First-principles data

Within r2SCAN, Hf6PdCu in I4/mmm is found to have a bulk resistivity times mean free path along the axis where the product is largest of 22.4 ×10⁻¹⁶ Ω m².

Within r2SCAN shifted to the HSE06 gap, Gd3InO6 in Cmc21 is found to have a refractive index n (λ → ∞) of 2.01, a high-frequency relative permittivity of 4.05, a refractive index at 589 nm of 2.05, a birefringence Δn at long wavelengths of 0.064, a birefringence value (Δn) at λ = 589 nm of 0.071 and an Abbe coefficient of 34.

Within r2SCAN+D3(BJ)-ATM, InGaAl2O6 in C2/c is found to have a ΔEf of -2.6 eV/atom.

Within r2SCAN+rVV10, Zr2SbSe6 in C2/m is found to have an absorption cross section per unit volume of a small sphere in water from 400 to 700 nm of 11 μm²/μm³ and an absorption cross section per unit volume of a small sphere in water from 700 to 1350 nm of 4.0 μm²/μm³.

Ba2SrPbPt2O6 in Cm (-0.8% (010) biaxial strain) was studied in HSE06, where its softest optical mode frequency at q = 0 (negative if unstable) equals 22.68 1/cm.

Within r2SCAN+rVV10, Sr5Mn5O13 in P4/m is found to have a magnetic moment per atom of 0.0 μB per atom.

Within HSE06, K2MnU2S6 in C2/m is found to have a calculated band-gap energy of 2.1 eV.

Electrons in In3AlF6 in Fmmm was studied in HSE06 + spin-orbit coupling, where its thermoelectric power at room temperature and a carrier density of 1e+18 cm⁻³ equals -569 μV/K, its thermoelectric power at room temperature and a carrier density of 1e+19 cm⁻³ equals -371 μV/K, its thermoelectric power at room temperature and a carrier density of 1e+20 cm⁻³ equals -179 μV/K and its thermoelectric power at room temperature and a carrier density of 1e+21 cm⁻³ equals -44 μV/K.